Calculated properties

Task: estimate the r²SCAN result for LuSF (R-3m).
Answer: shear modulus 43.6 GPa, Young's modulus 113 GPa, Poisson ratio 0.29, density 6.84 g/cm³, hydrostatic bulk modulus 90.3 GPa and universal anisotropy index 1.0
Experimentally, LuSF (hexagonal β, P63/mmc) has a density of 6.73 g/cm³ (X-ray density).